Calculated properties

lithium potassium sulfate in Pna21, no. 33 by r²SCAN → NN S–O separation 1.47 Å, NN Li–O separation 1.90 Å, NN K–O separation 2.74 Å